{"formula": "InLiCs2F6", "sg": "P-3m1, no. 164", "xc": "HSE06", "unit cell volume [Å³]": 191.4, "number of atoms in the cell": 10}
{"formula": "Ta2CSe2", "sg": "C2/m, no. 12", "xc": "HSE06+D3(BJ)", "conventional cell volume (Z = 2) [Å³]": 162.3, "volume per atom [Å³]": 16.23}
{"formula": "AlIn2NAs2", "sg": "I-4m2, no. 119", "xc": "PET-OMat-S (machine-learned potential)", "cell volume V [Å³]": 270.2, "number of formula units Z": 2, "volume per atom [Å³]": 22.52}
{"formula": "Sn3S4", "sg": "C2/m, no. 12", "xc": "r2SCAN+rVV10", "volume of the conventional unit cell [Å³]": 338.5, "number of formula units Z": 2}